Calculated properties

r²SCAN predicts that L1₂-ordered Pt3Ag (-1% uniaxial strain along [110]) has a density of 18.41 g/cc, a ⟨d_NN⟩ of 2.781 Å, a smallest first-neighbour distance of silver of 2.781 Å, a maximum first-shell Ag–neighbour separation r_max of 2.812 Å and a mean strain normal to the load axis of 0.367 %.

r²SCAN gives DyPtIn in Pnma, #62 a density of 12.09 g/cc, a decomposition energy (negative if stable) of 26 meV per atom and a DOS at E_F of 0.46 per eV per atom.